First-principles data

- monoclinic Ta₂RhIrSn₂ in #6, Ir-193 Mossbauer data: DFT (r2SCAN) average Mössbauer isomer shift (IS) referenced to iridium metal 1.20 mm/s
- orthorhombic VMnIr₂ in #25, Ir-193 Mossbauer data: DFT (r2SCAN) average Mössbauer isomer shift (IS) referenced to iridium metal 1.01 mm/s
- MoIr2Si3 in Pmc21, 193Ir Mössbauer spectrum: DFT (r2SCAN) average Mössbauer isomer shift (IS) referenced to iridium metal -0.01 mm/s
- rhombohedral Sr₃Ni₂Ir₇ in #166, Ir-193 Mossbauer data: DFT (r2SCAN) average Mössbauer isomer shift (IS) referenced to iridium metal 1.28 mm/s